DFT results

compound, space group, case, theory, Sommerfeld coefficient γ [mJ/(mol K²)]
rhombohedral CuNi2PdSc4, R-3m, shear strain of +4.5% between the [0001] and [1-100] directions, PBEsol+DMFT, 13.320